Simulation summary

formula & space group & case & functional & result \\
\hline
SrThCl6 & No. 148 & applied [11-20]–[0001] shear of +0.75% & r²SCAN+D4 & lowest zone-center optical phonon frequency (negative if imaginary) 49.92 cm⁻¹; average ε∞ 2.819; mean long-wavelength refractive index 1.679 \\
Sc4S2TeSeH4 & No. 12 & - & PBEsol & lowest zone-center optical phonon frequency (negative if imaginary) 117.5 cm⁻¹ \\
TiFe4Pd & No. 216 & fixed ZrFe4Pd cell & MACE-MPA-0 (machine-learned potential) & lowest zone-center optical phonon frequency (negative if imaginary) 125.6 cm⁻¹ \\
Y3Ru2Ni & No. 123 & - & PBEsol & lowest zone-center optical phonon frequency (negative if imaginary) 67.56 cm⁻¹ \\